Computed values

r2SCAN+rVV10 gives Cs3GdO3 (C2/m) a V/N of 26.5 Å^3/atom.
PET-MAD-S 1.6 (machine-learned potential) predicts that a neutral vacancy on the Ti sublattice in tetragonal TiTaSb (I4/mmm) (supercell size: 30 atoms, reference: pure elements) has an E$_{form}$ of 0.89 eV.
DFT-PBEsol gives rhombohedral Li$_3$In$_3$Rh$_4$F$_{24}$ (R$\bar{3}$) a shear modulus of 27 GPa and a Young modulus of 65 GPa.
r2SCAN + spin-orbit coupling predicts that conduction electrons in tetragonal indium(I) fluoride (P4/nmm) (remark: The undoped crystal's own electrons and holes change the coefficient by 10 μV/K or more up to 10²⁰ per cm³ at 300 K, up to 10²¹ at 600 K and up to 10²¹ at 900 K, and the second set's often at heavier doping and lower temperature too. Those values hang on the overlap, and on giving electrons and holes the same relaxation time. r2SCAN can close a real gap. HSE06 gives these bands no gap) has a Seebeck coefficient at 300 K and a carrier concentration of 1e+18 cm⁻³ of -7 μV K⁻¹, a Seebeck coefficient at 300 K and a carrier concentration of 1e+19 cm⁻³ of -7 μV K⁻¹, a Seebeck coefficient at 300 K and a carrier concentration of 1e+20 cm⁻³ of -8 μV K⁻¹ and a Seebeck coefficient at 300 K and a carrier concentration of 1e+21 cm⁻³ of -9 μV K⁻¹.